First-principles data

Al2SbAs (P-4m2), Sb 3d5/2 core level | HSE06 | binding energy with respect to the top of the valence band: 524.39 eV
bismuth indate (BiInO3) (Pnma, no. 62), inner-shell 1s electrons of O atoms | HSE06 | binding energy with respect to the top of the valence band: 527.04 eV
tantalum oxide phosphate (TaO(PO4)) (Pnma, no. 62), inner-shell 4f electrons of Ta atoms, reference: tantalum, in space group 229 | r²SCAN | binding energy with respect to the top of the valence band: 24.32 eV | XPS chemical shift: 2.72 eV | initial-state contribution to the core-level shift: 0.61 eV | BE shift due to core-hole screening: 2.11 eV
beta-tantalum oxide nitride, inner-shell 4f electrons of Ta atoms, reference: tantalum, in space group 229 | r²SCAN | binding energy with respect to the top of the valence band: 23.69 eV | XPS chemical shift: 2.09 eV | initial-state contribution to the core-level shift: 0.84 eV | BE shift due to core-hole screening: 1.25 eV
SO3 (P21/c), O 1s core level | HSE06 | binding energy with respect to the top of the valence band: 528.44 eV
Ba2BiCoO6 (I4/mmm, no. 139), inner-shell 3d5/2 electrons of Ba atoms | r²SCAN+U | binding energy with respect to the top of the valence band: 776.95 eV
AgBaFTe (P4/nmm, no. 129), inner-shell 3d5/2 electrons of Ag atoms | HSE06 | binding energy with respect to the top of the valence band: 365.88 eV
AlGa7P8 (F-43m, no. 216), inner-shell 2p3/2 electrons of Al atoms | HSE06 | binding energy with respect to the top of the valence band: 72.54 eV
SrGaO(BO3) (Pccn), O 1s core level, reference: IrO2, in space group 136 | r²SCAN | binding energy with respect to the top of the valence band: 528.84 eV | XPS chemical shift: -1.16 eV | initial-state contribution to the core-level shift: -3.73 eV | BE shift due to core-hole screening: 2.57 eV
Ba4HfO12Ti3 (I4mm, no. 107), inner-shell 3d electrons of Ba atoms, reference: barium, in space group 229 | r²SCAN | binding energy with respect to the top of the valence band: 777.49 eV | XPS chemical shift: -3.01 eV | initial-state contribution to the core-level shift: -4.76 eV | BE shift due to core-hole screening: 1.75 eV
chalcopyrite cadmium germanium diarsenide, inner-shell 3d5/2 electrons of Cd atoms | HSE06 | binding energy with respect to the top of the valence band: 402.26 eV
rutile germanium oxide (P4_2/mnm, no. 136), inner-shell 1s electrons of O atoms | HSE06 | binding energy with respect to the top of the valence band: 527.77 eV